Simulation summary

Boltzmann equation in PET-MAD, on a structure that the potential relaxed and DFT didn't predicts that Ba3GaN3 (barium gallium nitride) (space group P63/m) (temperature: 300) has a ratio of coherences' conductivity κ_C to total lattice thermal conductivity at 300 K (Boltzmann equation, machine-learned force field) of 9 %, a proportion of heat-carrying phonon scattering due to 4-phonon interactions at 300 K (Peierls-Boltzmann equation, machine-learning force field) of 10 % and a MLIP-BTE mean free path Λ_50 at 50% thermal conductivity accumulation at 300 K of 22.1 nm. LDA gives YCo2Si2 (space group I4/mmm) a mean density of states in a window of roughly ±0.2 eV centred on E_F of 0.558 states/eV per atom. HSE06 predicts that Pt2SeCl2 (space group I-4m2) has a theoretical band gap of 2.0 eV. r2SCAN gives BaSrHf2O6 (barium strontium hafnium oxide) (space group P4/mmm) (+2% [110] uniaxial strain) a CBM effective mass of 0.49 mₑ.